Calculated properties

compound & space group & theory & result \\
\hline
tetragonal La1 Mn1 N1 P1 & P4/nmm, No. 129 & r²SCAN & volume of the conventional unit cell (Z = 2) 119.8 Å³; volume per atom 14.98 Å³ \\
monoclinic Ag1 Cl6 Mo1 Tl1 & P2_1, No. 4 & r2SCAN+U+rVV10 & volume of the conventional unit cell 461.5 Å³; number of formula units Z 2; volume per atom 25.64 Å³ \\
alpha-Ti & P63/mmc & LDA & volume of the conventional unit cell (2 atoms) 32.36 Å³ \\
hexagonal N5 Ta2 V3 & P-6m2, No. 187 & PET-OMat-S (machine-learned potential) & volume of the conventional unit cell 96.05 Å³; number of atoms in the cell 10 \\
tetragonal Cd2 S2 Se1 Zn1 & I-4m2, No. 119 & PET-OMat-S (machine-learned potential) & volume of the conventional unit cell 302.0 Å³; number of atoms in the cell 12; volume per atom 25.16 Å³ \\
tetragonal Ag1 Te4 Tl1 Zn2 & I-42m, No. 121 & r2SCAN+rVV10 & volume of the conventional unit cell 498.7 Å³; number of formula units Z 2 \\
zinc-blende InAs & F-43m & PBE & volume of the conventional unit cell 237.2 Å³; number of atoms in the cell 8 \\
monoclinic Cr3Se4 & - & PET-OMat-S (machine-learned potential) & volume of the conventional unit cell (14 atoms) 281.0 Å³ \\
rhombohedral Ba1 Ga2 O6 Sc1 & R-3, No. 148 & r²SCAN & volume of the conventional unit cell (hexagonal axes) 450.9 Å³; number of formula units Z 3; volume per atom 15.03 Å³ \\
trigonal ordered Hf0.5Ti0.5S2 & P-3m1, No. 164 & LDA & volume of the conventional unit cell (6 atoms) 114.2 Å³ \\
tetragonal Ru1 Ti4 W1 & P4/mmm, No. 123 & TPSS & volume of the conventional unit cell 93.51 Å³; number of formula units Z 1 \\
ZrSiO4 & F-43m & MACE-MPA-0+D3(BJ) (machine-learned potential) & volume of the conventional unit cell 575.6 Å³; number of formula units Z 4 \\
WMoSSe3 & P3m1 & PET-MAD-S 1.6+D3(BJ) (machine-learned potential) & volume of the conventional unit cell 119.5 Å³; number of formula units Z 1; volume per atom 19.92 Å³ \\
tetragonal strontium hafnium sulfide (SrHfS3) & I4/mcm, No. 140 & LDA & volume of the conventional unit cell 443.3 Å³; number of atoms in the cell 20 \\
tetragonal Au2 Ca5 O8 & I4/mmm, No. 139 & r2SCAN+rVV10 & volume of the conventional unit cell 388.3 Å³; number of atoms in the cell 30 \\
langasite-type Sr3Al3Si2NbO14 & - & PBEsol & volume of the conventional unit cell (23 atoms) 291.7 Å³ \\